DFT results

formula; symmetry; system; functional; remark; result
orthorhombic ZrScCuS4; Imma; -; r²SCAN+SOC; The undoped crystal's own electrons and holes change the coefficient by 10 μV/K or more up to 10¹⁹ per cm³ at 300 K, up to 10²⁰ at 600 K and up to 10²⁰ at 900 K, and the second set's often at heavier doping and lower temperature too. Those values, of which some even have their sign reversed, hang on the gap, and on giving electrons and holes the same relaxation time. r2SCAN usually makes a gap too narrow. HSE06 gives these bands a gap of 0.74 eV; "intrinsic charge-carrier density (n_i, 300 K) 1.1e+18 per cm³; intrinsic charge-carrier density (n_i, 600 K) 9.8e+18 per cm³; intrinsic charge-carrier density (n_i, 900 K) 3e+19 per cm³"
monoclinic GaCuPt4; C2/m; -; DFT (r2SCAN); -; "zz component of the Cu electric-field-gradient tensor in its principal axis system 1.63 ×10²¹ V/m²; EFG asymmetry parameter η at the Cu site 0.28; modulus of the copper nuclear quadrupole coupling e²Qq/h 8.66 MHz; highest zero-field quadrupole resonance frequency of the Cu nuclei 4.39 MHz; zz component of the Ga electric-field-gradient tensor in its principal axis system -3.39 ×10²¹ V/m²; EFG asymmetry parameter η at the Ga site 0.68"
trigonal Ca2SrO3; P-3m1; -; DFT (r2SCAN); -; volume 14.9 Å³ per atom
Sr2Sc2O5; C2/m; at 5 GPa; GW (G0W0@r²SCAN); -; theoretical direct gap E_g,dir 5.400 eV